When tetragonal Pd2Nb7Li3 in P4/mmm, No. 123 is calculated with PBEsol with the coupling to phonons, the Sommerfeld constant γ is 35.38 mJ/(mol K²).